Computed values

LDA predicts that ordered AgIn0.5Ga0.5 (P4/mmm, No. 123) has a DOS near EF (about ±0.2 eV) of 0.316 states/eV per atom. PBE predicts that gamma-Nb4N3 (I4/mmm, No. 139) (biaxially strained by -1.5% in the (110) plane) has a DOS near EF (about ±0.2 eV) of 0.401 states/eV per atom, a strain energy per atom of 9.342 meV atom⁻¹ and a half-trace of the in-plane stress tensor (compression negative) of -8.197 GPa. PBE gives O2 Ru1 (P42/mnm, No. 136) a DOS near EF (about ±0.2 eV) of 0.595 states/eV per atom. PBEsol gives Nb3Ru2Al (P4/mmm) a DOS near EF (about ±0.2 eV) of 0.778 states/eV per atom, a G_Hill of 74.20 GPa, an aggregate Young's modulus Y (VRH) of 197.1 GPa, a C11 of 353.7 GPa, a C12 of 102.2 GPa and a C13 of 143.8 GPa. PBEsol gives ordered Nb0.5Ta0.5Al (I4/mmm, No. 139) a DOS near EF (about ±0.2 eV) of 0.424 states/eV per atom, a mean magnitude of the group velocity on the Fermi surface of 5.893 10⁵ m/s, an orientationally averaged unscreened plasma frequency of 5.460 eV, an in-plane Drude plasma frequency of 4.755 eV, a c-axis Drude plasma frequency of 6.649 eV and a direction-averaged ρλ of 11.80 10⁻¹⁶ Ω m². r2SCAN predicts that Zr4AlInN2 (P-6m2) has a DOS near EF (about ±0.2 eV) of 0.366 states/eV per atom. LDA predicts that HfTiB2 (P4/mmm) has a DOS near EF (about ±0.2 eV) of 0.565 states/eV per atom and a mean magnitude of the group velocity on the Fermi surface of 6.172 10⁵ m/s. LDA gives WSi3C4 (P3m1) a DOS near EF (about ±0.2 eV) of 0.234 states/eV per atom. optB88-vdW predicts that Co1 Pd3 Si4 (Pm, No. 6) has a DOS near EF (about ±0.2 eV) of 0.284 states/eV per atom. PBE predicts that C1 Ge1 Mo1 W1 (P3m1, No. 156) has a DOS near EF (about ±0.2 eV) of 0.413 states/eV per atom and a mean magnitude of the group velocity on the Fermi surface of 4.291 10⁵ m/s. r2SCAN predicts that beta-tin Ge has a DOS near EF (about ±0.2 eV) of 0.357 states/eV per atom and a mean magnitude of the group velocity on the Fermi surface of 14.35 10⁵ m/s. PBEsol gives Mo1 Ta1 W1 (Amm2, No. 38) a DOS near EF (about ±0.2 eV) of 0.460 states/eV per atom. LDA predicts that a sheet of MnS2 (two layers, turned 180°, S over Mn) has a DOS near EF (about ±0.2 eV) of 0.539 states/eV per atom, a spin polarisation near the Fermi level of -17.56 % and a largest single-site spin moment (m_max) of 2.604 μ_B. r2SCAN predicts that delta-TiCu has a DOS near EF (about ±0.2 eV) of 1.191 states/eV per atom, a mean magnitude of the group velocity on the Fermi surface of 3.844 10⁵ m/s, a C11 of 113.0 GPa, a C12 of 152.3 GPa, a C13 of 128.8 GPa and a C33 of 194.1 GPa. LDA gives β-Sn (I41/amd, No. 141) (P = 2 GPa) a DOS near EF (about ±0.2 eV) of 0.443 states/eV per atom, a mean magnitude of the group velocity on the Fermi surface of 13.38 10⁵ m/s, an orientationally averaged unscreened plasma frequency of 9.415 eV, an in-plane Drude plasma frequency of 9.681 eV, a c-axis Drude plasma frequency of 8.858 eV and a direction-averaged ρλ of 8.094 10⁻¹⁶ Ω m². PBEsol predicts that L10 AuCu (P4/mmm, No. 123) has a DOS near EF (about ±0.2 eV) of 0.306 states/eV per atom, a mean magnitude of the group velocity on the Fermi surface of 10.71 10⁵ m/s, a G_Hill of 37.74 GPa, an aggregate Young's modulus Y (VRH) of 105.5 GPa, a C11 of 206.8 GPa and a C12 of 148.6 GPa. In the lab, AuCu (fcc, Fm-3m) shows a Young's modulus of 102.97 GPa (polycrystal).